First-principles data

Within DFT (PBE), B2 TiOs (Pm-3m, #221) is found to have a cell volume V (2 atoms) of 29.59 Å³ and a volume per atom of 14.79 Å³.
Within r2SCAN+rVV10, AlC (R-3m) is found to have a volume of the conventional unit cell (hexagonal axes) of 1105 Å³ and a number of atoms in the cell of 96.